Calculated properties

AgH2Li (P4_2/mcm, #132) was studied in r2SCAN+rVV10, where its magnetic moment per formula unit equals 0.00 μB.